Computed values

Q: What does r2SCAN+rVV10 give for rhombohedral Bi3MnSe6 [R3]?
A: The absolute local spin moment on Mn including SOC is 3.96 Bohr magnetons and the total spin magnetization with SOC is 3.97 μB per formula unit.

Q: What does r2SCAN+rVV10 give for amorphous Si57H26N17 at 2.455 g/cm³ (remark: a learned potential made the glass; this method failed its lab check; its conductivities tend to be low)?
A: The kAF (T = 100 K) is 0.386 W m⁻¹ K⁻¹, the kAF (T = 150 K) is 0.522 W m⁻¹ K⁻¹, the kAF (T = 200 K) is 0.608 W m⁻¹ K⁻¹, the kAF (T = 250 K) is 0.665 W m⁻¹ K⁻¹, the kAF (T = 400 K) is 0.750 W m⁻¹ K⁻¹ and the kAF (T = 500 K) is 0.776 W m⁻¹ K⁻¹.

Task: estimate the DD-RSH-CAM result for O vacancy in celestine (SrSO4) [Pnma] (site 8d at 0.08 0.02 0.81) (remark: further charges may be stable).
Answer: trap level Et − Ev (2+/+) 4.23 eV, trap depth Ec − Et (2+/+) 6.44 eV, trap level Et − Ev (+/0) 4.34 eV and trap depth Ec − Et (+/0) 6.33 eV

Q: What does r2SCAN+rVV10 with HSE06 band edges give for substitutional Nb on the Mo site in hexagonal W2MoSe2S4 [P-6m2] (in the growth that favours it most)?
A: The formation energy at the VBM for charge state 0 is 0.85 eV and the formation energy at the VBM for charge state -1 is 0.96 eV.

Task: estimate the r2SCAN meta-GGA result for Sr5(AsO4)3F apatite.
Answer: number of 4s electrons per arsenic atom in filled states 0.5, occupied As 4s band centre relative to the VBM -7.33 eV, number of 4p electrons per arsenic atom in filled states 1.2, occupied As 4p band centre relative to the VBM -3.91 eV, number of 2p electrons per oxygen atom in filled states 5.1 and occupied O 2p band centre relative to the VBM -1.61 eV

Q: What does r2SCAN meta-GGA give for the (001) orthorhombic W2C surface (outermost layer a half-occupied layer of C, subsurface W)?
A: The tensile surface stress τ averaged over in-plane directions is 2.9 N/m.

Task: estimate the r2SCAN meta-GGA result for face-centered cubic Ti.
Answer: near-Fermi-level density of states (DOS, window half-width ≈ 0.2 eV) 1.563 states/eV per atom, Fermi-surface average of vF 3.499 10⁵ m/s, G_VRH 39.30 GPa, VRH-averaged elastic modulus E 105.5 GPa, Hill-averaged Poisson ratio 0.342 and isotropic aggregate VP 5.985 km s⁻¹
Experiment gives Ti (P63/mmc) a longitudinal speed of sound of 6130 m/s (293 K). Experiment gives Ti (hcp, P63/mmc) a Young's modulus of 110 GPa. Experiment gives Ti (α (hcp), P63/mmc) a shear modulus of 45.6 GPa (293 K) and a Poisson's ratio of 0.33 (293 K).

Q: What does r2SCAN+rVV10 give for tin-119 Mössbauer spectra of trigonal SnSbAs [P3m1]?
A: The isomer shift (IS) at the Sn site relative to CaSnO3 or SnO2 is 2.41 mm/s, the quadrupole splitting (QS) at the Sn site is 0.08 mm/s, the main component Vzz of the EFG tensor at Sn is -0.97 ×10²¹ V/m² and the EFG asymmetry (Sn) is 0.00.